DFT results

HfAuSi in Pnma; DFT-r2SCAN; N_5d(EF) of Hf in states/(eV·Hf atom) 0.79; N_5d(EF) of Au in states/(eV·Au atom) 0.11; N_3p(EF) of Si in states/(eV·Si atom) 0.11
MnFeAlSi in Pmmm; DFT-r2SCAN; N_3d(EF) of Mn in states/(eV·Mn atom) 0.48; N_3d(EF) of Fe in states/(eV·Fe atom) 0.43; N_3p(EF) of Al in states/(eV·Al atom) 0.079; N_3p(EF) of Si in states/(eV·Si atom) 0.12
SrZrSb in P4/nmm; r²SCAN+rVV10; N_4d(EF) of Sr in states/(eV·Sr atom) 0.17; N_4d(EF) of Zr in states/(eV·Zr atom) 0.71; N_5s(EF) of Sb in states/(eV·Sb atom) 0.003; N_5p(EF) of Sb in states/(eV·Sb atom) 0.034
SrCaPd4Ge2 in P-6m2; DFT-r2SCAN; N_4d(EF) of Sr in states/(eV·Sr atom) 0.34; N_3d(EF) of Ca in states/(eV·Ca atom) 0.25; N_4d(EF) of Pd in states/(eV·Pd atom) 0.27; N_4s(EF) of Ge in states/(eV·Ge atom) 0.040; N_4p(EF) of Ge in states/(eV·Ge atom) 0.70
Ba2PtIn6 in P-3m1; DFT-r2SCAN; N_5d(EF) of Ba in states/(eV·Ba atom) 0.60; N_5d(EF) of Pt in states/(eV·Pt atom) 0.34; N_5s(EF) of In in states/(eV·In atom) 0.091; N_5p(EF) of In in states/(eV·In atom) 0.48
CrPd6Cu in P4/mmm; DFT-r2SCAN; N_3d(EF) of Cr in states/(eV·Cr atom) 1.34; N_4d(EF) of Pd in states/(eV·Pd atom) 1.28; N_3d(EF) of Cu in states/(eV·Cu atom) 0.24
BaSrNi3 in P3m1; r²SCAN+rVV10; N_5d(EF) of Ba in states/(eV·Ba atom) 0.43; N_4d(EF) of Sr in states/(eV·Sr atom) 0.36; N_3d(EF) of Ni in states/(eV·Ni atom) 0.64
Cr2Ir3Zn in P4/mmm; DFT-r2SCAN; N_3d(EF) of Cr in states/(eV·Cr atom) 0.84; N_5d(EF) of Ir in states/(eV·Ir atom) 0.65; N_3d(EF) of Zn in states/(eV·Zn atom) 0.016